Simulation summary

Nb2Mn4O9 in P-3c1 by revPBE → Mn spin moment 4.04 μ_B; vs expt.: ordered moment = 5 μB (for Mn, approximate, neutron diffraction)
cubic MnKF3 by r2SCAN+U → Mn spin moment 4.23 μ_B; vs expt.: ordered moment = 5.1 μB (perovskite, for Mn, neutron diffraction)
pyrite-type MnS2 by B3LYP → Mn spin moment 4.42 μ_B; vs expt.: ordered moment = 5 μB (for Mn, 4.2 K)